Calculated properties

At the DFT (r2SCAN) level, Fe5Rh [C2/m, monoclinic] shows a single-crystal elastic constant C44 of 121 GPa, a single-crystal elastic constant C55 of 93.4 GPa, a single-crystal elastic constant C66 of 111 GPa, a single-crystal elastic constant C15 of -29.1 GPa, a single-crystal elastic constant C25 of 2.6 GPa and a single-crystal elastic constant C35 of 31.9 GPa. At the r2SCAN+rVV10 level, ZnAl2Te3Se [P1, triclinic] shows a single-crystal elastic constant C24 of 3.4 GPa, a single-crystal elastic constant C25 of 0.3 GPa, a single-crystal elastic constant C26 of 2.7 GPa, a single-crystal elastic constant C34 of 2.9 GPa, a single-crystal elastic constant C35 of -3.8 GPa and a single-crystal elastic constant C36 of 0.2 GPa. At the r2SCAN+rVV10 level, In2Sn3Bi2 [Pnnm] (remark: elastically unstable) shows a single-crystal elastic constant C11 of 61.8 GPa, a single-crystal elastic constant C12 of 35.5 GPa, a single-crystal elastic constant C13 of 31.2 GPa, a single-crystal elastic constant C22 of 59.7 GPa, a single-crystal elastic constant C23 of 39.5 GPa and a single-crystal elastic constant C33 of 70.8 GPa. At the r2SCAN+rVV10 level, C14H13CoNO7 [P-1, triclinic] shows a single-crystal elastic constant C24 of 4.4 GPa, a single-crystal elastic constant C25 of 2.5 GPa, a single-crystal elastic constant C26 of 5.2 GPa, a single-crystal elastic constant C34 of -6.7 GPa, a single-crystal elastic constant C35 of 3.0 GPa and a single-crystal elastic constant C36 of 0.2 GPa. According to DFT (r2SCAN), Y6P5S [C2/m, monoclinic] has a single-crystal elastic constant C11 of 175 GPa, a single-crystal elastic constant C12 of 43.8 GPa, a single-crystal elastic constant C13 of 56.7 GPa, a single-crystal elastic constant C22 of 176 GPa, a single-crystal elastic constant C23 of 56.9 GPa and a single-crystal elastic constant C33 of 162 GPa. According to DFT (r2SCAN), YRhC2 [Amm2] has a single-crystal elastic constant C44 of 108 GPa, a single-crystal elastic constant C55 of 55.8 GPa and a single-crystal elastic constant C66 of 67.4 GPa. At the DFT (r2SCAN) level, Y4CN [Imma, orthorhombic] shows a single-crystal elastic constant C11 of 150 GPa, a single-crystal elastic constant C12 of 27.7 GPa, a single-crystal elastic constant C13 of 58.0 GPa, a single-crystal elastic constant C22 of 149 GPa, a single-crystal elastic constant C23 of 61.0 GPa and a single-crystal elastic constant C33 of 118 GPa. At the r2SCAN+U and HSE06 level, SrMoF7 [P21, monoclinic] shows a single-crystal elastic constant C11 of 78.3 GPa, a single-crystal elastic constant C12 of 46.4 GPa, a single-crystal elastic constant C13 of 43.4 GPa, a single-crystal elastic constant C22 of 108 GPa, a single-crystal elastic constant C23 of 37.6 GPa and a single-crystal elastic constant C33 of 101 GPa.